Simulation summary

r2SCAN + SOC predicts that MgPd2PtO6 [Cmmm, orthorhombic] (remark: The undoped crystal's own electrons and holes change the coefficient by 10 μV/K or more up to 10²⁰ per cm³ at 300 K, up to 10²⁰ at 600 K and up to 10²¹ at 900 K, and the second set's often at heavier doping and lower temperature too. Those values hang on the gap, and on giving electrons and holes the same relaxation time. r2SCAN usually makes a gap too narrow. HSE06 gives these bands a gap of 0.32 eV) has a undoped conductivity over relaxation time (a, 300 K) of 1.3 ×10¹⁸ per Ω m s, a undoped conductivity over relaxation time (a, 600 K) of 3.4 ×10¹⁸ per Ω m s, a undoped conductivity over relaxation time (a, 900 K) of 5.2 ×10¹⁸ per Ω m s, a undoped conductivity over relaxation time (b, 300 K) of 0.38 ×10¹⁸ per Ω m s, a undoped conductivity over relaxation time (b, 600 K) of 1.3 ×10¹⁸ per Ω m s and a undoped conductivity over relaxation time (b, 900 K) of 2.6 ×10¹⁸ per Ω m s.
r2SCAN + SOC predicts that Ba4AsPO [Cmcm, orthorhombic] (remark: The undoped crystal's own electrons and holes change the coefficient by 10 μV/K or more up to 10¹⁸ per cm³ at 900 K, and the second set's often at heavier doping and lower temperature too. Those values hang on the gap, and on giving electrons and holes the same relaxation time. r2SCAN usually makes a gap too narrow. HSE06 gives these bands a gap of 1.19 eV) has a undoped conductivity over relaxation time (a, 600 K) of 0.00073 ×10¹⁸ per Ω m s, a undoped conductivity over relaxation time (a, 900 K) of 0.029 ×10¹⁸ per Ω m s, a undoped conductivity over relaxation time (b, 600 K) of 0.00020 ×10¹⁸ per Ω m s, a undoped conductivity over relaxation time (b, 900 K) of 0.0080 ×10¹⁸ per Ω m s, a undoped conductivity over relaxation time (c, 600 K) of 0.00073 ×10¹⁸ per Ω m s and a undoped conductivity over relaxation time (c, 900 K) of 0.029 ×10¹⁸ per Ω m s.
r2SCAN + SOC predicts that CaZrN2 [R-3m, rhombohedral] (remark: The undoped crystal's own electrons and holes change the coefficient by 10 μV/K or more up to 10¹⁸ per cm³ at 900 K, and the second set's often at heavier doping and lower temperature too. Those values hang on the gap, and on giving electrons and holes the same relaxation time. r2SCAN usually makes a gap too narrow. HSE06 gives these bands a gap of 1.38 eV) has a undoped conductivity over relaxation time (600 K) of 0.0027 ×10¹⁸ per Ω m s and a undoped conductivity over relaxation time (900 K) of 0.072 ×10¹⁸ per Ω m s.
r2SCAN + SOC gives BaScS2F [P4/mmm] a undoped conductivity over relaxation time (a, 900 K) of 0.00033 ×10¹⁸ per Ω m s and a undoped conductivity over relaxation time (c, 900 K) of 3.2e-05 ×10¹⁸ per Ω m s.